First-principles data

| Formula | Space group | System | Theory | Mean lattice thermal conductivity in r2SCAN at 300 K [W/(m K)] | Lattice thermal conductivity in its worst direction at 300 K by the Boltzmann equation in r2SCAN [W/(m K)] | Ratio of the best direction's lattice thermal conductivity to the worst's at 300 K by the Boltzmann equation in r2SCAN | Mean width of the phonons, as a share of their frequency, at 300 K by the Boltzmann equation in r2SCAN [%] | Share of the lattice thermal conductivity that is tunnelling between modes at 300 K by the Boltzmann equation in r2SCAN [%] |
|---|---|---|---|---|---|---|---|---|
| MgTiN2 | #13 | temperature: 300 | Boltzmann equation in r2SCAN | 6.25 | 4.15 | 1.82 | 4.87 | 11.19 |